DFT results

Calculations on tetragonal Ga2Sn in I4/mmm, no. 139 with DFT (r2SCAN) yield a permittivity at 633 nm (ε1) of -53 and a permittivity at 633 nm (ε2) of 21.

With DFT (r2SCAN), we obtain for tetragonal AlCo2Ta in P4/mmm, no. 123 a permittivity at 633 nm (ε1) of 16 and a permittivity at 633 nm (ε2) of 15.

Calculations on tetragonal CaCuGa2Pt in I-4m2, no. 119 with DFT (r2SCAN) yield a permittivity at 633 nm (ε1) of -12 and a permittivity at 633 nm (ε2) of 8.7.

Calculations on HfIrPd2 in P4/mmm with DFT (r2SCAN) yield a permittivity at 633 nm (ε1) of 19 and a permittivity at 633 nm (ε2) of 22.

With DFT (r2SCAN), we obtain for Ni2P in P-62m a permittivity at 633 nm (ε2) of 17.

Calculations on La2RhAu3Zn4 in P-4m2 with DFT (r2SCAN) yield a permittivity at 633 nm (ε1) of -5.9 and a permittivity at 633 nm (ε2) of 13.

With DFT (r2SCAN), we obtain for tetragonal Pd9Sn2Te in P4/mmm, no. 123 a permittivity at 633 nm (ε1) of -6.4 and a permittivity at 633 nm (ε2) of 31.

Calculations on Sc6C2O in C2/m with DFT (r2SCAN) yield a permittivity at 633 nm (ε1) of -0.50 and a permittivity at 633 nm (ε2) of 10.

Calculations on CaAg4In2 in R-3m with DFT (r2SCAN) yield a permittivity at 633 nm (ε1) of -18 and a permittivity at 633 nm (ε2) of 9.5.

Calculations on orthorhombic Ge5Sr in Imma, no. 74 with DFT (r2SCAN) yield a permittivity at 633 nm (ε1) of 6.6 and a permittivity at 633 nm (ε2) of 29.

With DFT (r2SCAN), we obtain for Sc2Ru3Al in P63/mmc a permittivity at 633 nm (ε1) of -1.9 and a permittivity at 633 nm (ε2) of 25.

Calculations on Rh10BP4 in R-3m with DFT (r2SCAN) yield a permittivity at 633 nm (ε1) of -2.9 and a permittivity at 633 nm (ε2) of 13.

Calculations on rhombohedral Al4Ge2LaNi in R-3m, no. 166 with DFT (r2SCAN) yield a permittivity at 633 nm (ε1) of 10 and a permittivity at 633 nm (ε2) of 21.

Calculations on cubic Pt2ZnZr in Fm-3m, no. 225 with DFT (r2SCAN) yield a permittivity at 633 nm (ε1) of -4.5 and a permittivity at 633 nm (ε2) of 5.9.

Calculations on tetragonal CuMg4Pd15 in P4/mmm, no. 123 with DFT (r2SCAN) yield a permittivity at 633 nm (ε1) of -7.9 and a permittivity at 633 nm (ε2) of 16.

Calculations on ScTi2Nb in P4/mmm with DFT (r2SCAN) yield a permittivity at 633 nm (ε1) of 0.48 and a permittivity at 633 nm (ε2) of 18.